Q: What does r2SCAN+rVV10 give for Al1 Ba1 Sn1 (#187)?
A: The unit cell volume is 192.6 Å³ and the number of formula units Z is 2.

Q: What does DFT-PBEsol give for Hg1 Mg1 Se2 (#115)?
A: The cell volume is 220.3 Å³ and the number of atoms in the cell is 8.

Q: What does DFT-PBEsol give for Ga1 In1 Sb1 (#194)?
A: The conventional cell volume is 141.6 Å³ and the number of formula units Z is 2.

Q: What does DFT-PBEsol give for Au3 Mg8 Rh1 (#12)?
A: The cell volume is 430.7 Å³, the number of atoms in the cell is 24 and the volume per atom is 17.95 Å³.

Task: estimate the DFT (LDA) result for Ga7 N1 P6 (#119).
Answer: cell volume V (28 atoms) 512.4 Å³

Task: estimate the DFT-r2SCAN result for La1 Ni4 Th4 (#71).
Answer: volume of the conventional unit cell 423.7 Å³ and number of formula units Z 2

Task: estimate the r2SCAN+D3(BJ) result for PdSnS4 (P-1).
Answer: conventional cell volume (Z = 1) 123.0 Å³

Task: estimate the DFT-r2SCAN result for H5 Mn1 Zn2 (#44).
Answer: volume of the conventional unit cell 126.9 Å³, number of formula units Z 2 and volume per atom 7.930 Å³

Q: What does RPBE give for N2 Nb1 Ta1 (#174)?
A: The conventional cell volume is 142.4 Å³ and the number of atoms in the cell is 12.

Q: What does DFT-PBEsol give for Ag1 B1 C4 N4 (#215)?
A: The volume of the conventional unit cell is 183.7 Å³ and the number of formula units Z is 1.

Q: What does rev-vdW-DF2 give for HfZrNbSe6 (R3)?
A: The conventional cell volume (hexagonal axes, 27 atoms) is 637.3 Å³ and the volume per atom is 23.61 Å³.

Task: estimate the DFT-r2SCAN result for K2B12H12 (Fm-3).
Answer: conventional cell volume (104 atoms) 1174 Å³ and volume per atom 11.29 Å³

Task: estimate the DFT-PBEsol result for Hg1 Mg1 Se4 Sn2 (#10).
Answer: cell volume (8 atoms) 192.6 Å³

Task: estimate the DFT-r2SCAN result for C1 O5 Sr3 (#140).
Answer: unit cell volume 465.8 Å³ and number of formula units Z 4

Q: What does DFT-HSE06 give for Ba5 In4 O12 Sr1 (#65)?
A: The conventional cell volume is 744.5 Å³ and the number of formula units Z is 2.

Task: estimate the r2SCAN+rVV10 result for Bi23MoSe30S6 (Cm).
Answer: unit cell volume (120 atoms) 3499 Å³ and volume per atom 29.16 Å³

Q: What does DFT-r2SCAN give for Cu1 Rh1 Te2 (#164)?
A: The cell volume V is 82.32 Å³, the number of formula units Z is 1 and the volume per atom is 20.58 Å³.

Q: What does DFT-r2SCAN give for B2 La1 Ru3 (#191)?
A: The conventional cell volume is 81.42 Å³, the number of formula units Z is 1 and the volume per atom is 13.57 Å³.

Task: estimate the DFT-r2SCAN result for Bi1 K1 O2 (#15).
Answer: unit cell volume 305.9 Å³ and number of formula units Z 4

Task: estimate the PET-OMat-S (machine-learned potential) result for Cs2ZnSnTe2Se2 (C2).
Answer: unit cell volume (Z = 2) 601.4 Å³

Q: What does DFT-HSE06 give for Li2 Na2 O2 S2 Zr1 (#12)?
A: The unit cell volume is 270.5 Å³ and the number of atoms in the cell is 18.

Task: estimate the SevenNet-0 (machine-learned potential) result for Ca2 In2 O5 (#46).
Answer: cell volume (Z = 4) 527.1 Å³

Q: What does optB86b-vdW give for Ge3 Zn2 (#12)?
A: The unit-cell volume (Z = 2) is 181.6 Å³.

Q: What does DFT-r2SCAN give for Ga3 Ir1 Mg1 (#221)?
A: The unit cell volume (Z = 3) is 239.1 Å³.